Simulation summary

Q: What does r2SCAN+U give for Sr12Ti8O27 (P-1)?
A: The shear modulus G is 78.6 GPa, the E-modulus is 198 GPa, the Poisson's ratio ν is 0.26, the volumetric mass density is 4.94 g/cm3, the bulk modulus under hydrostatic loading is 136 GPa and the universal anisotropy index (5G_V/G_R + K_V/K_R − 6) is 0.06.

Q: What does r2SCAN give for ScCoGe (P-62m)?
A: The magnetic moment is 0.1 μB per atom.

Q: What does r2SCAN give for Ca2Rh3Si5 (C2/c)?
A: The orbital-resolved DOS at E_F for Ca 3d (eV⁻¹ per Ca atom) is 0.21, the orbital-resolved DOS at E_F for Rh 4d (eV⁻¹ per Rh atom) is 0.29 and the orbital-resolved DOS at E_F for Si 3p (eV⁻¹ per Si atom) is 0.23.

Task: estimate the r2SCAN result for a crystalline RuZn gate on amorphous hafnium oxide (remark: a learned potential made the glass).
Answer: workfunction of the detached gate metal 4.719 eV and ideal work of separation with unrelaxed surfaces 1.018 J/m^2

Task: estimate the HSE06 result for TlFeO(CO3) (Pnma).
Answer: formation energy per atom -1.4 eV/atom

Q: What does HSE06 with spin–orbit coupling give for holes in GaAlSb2 (I-42d)?
A: The S (300 K, doping 1e+18 cm⁻³) is 406 μV/K, the S (300 K, doping 1e+19 cm⁻³) is 218 μV/K, the S (300 K, doping 1e+20 cm⁻³) is 76 μV/K and the S (300 K, doping 1e+21 cm⁻³) is 26 μV/K.

Task: estimate the r2SCAN result for the (121) surface of WNi4 (I4/m) (no spin).
Answer: E_vac − E_F 5.1 eV

Task: estimate the r2SCAN+rVV10 result for SrEuAu2Sb2 (P-3m1).
Answer: density of states at the Fermi level with spin-orbit coupling 0.14 per eV per atom